## orthorhombic SrAu$_2$GeS$_4$ in I222, orthorhombic
r2SCAN results
E$_{form}$: -0.83 eV per atom

## monoclinic MgBiS$_2$I in C2/m, monoclinic
r2SCAN results
E$_{form}$: -0.99 eV per atom

## tetragonal La$_2$PdAl in P4/mmm, tetragonal
LDA results
remark: doubtful: it includes the strain energy of another functional's geometry
E$_{form}$: -0.44 eV per atom

## ZnAs4 in P21/c
MACE-MPA-0 (machine-learned potential) results
E$_{form}$: -0.02 eV per atom